First-principles data

PET-OMAD-S (machine-learned potential) predicts that tetragonal rutile SnO₂ (under biaxial strain of -1.5% in the (001) plane) has an energy relative to the unstrained structure of 4.936 meV atom⁻¹ and a mean in-plane stress σ∥ (positive = tensile) of -4.434 GPa.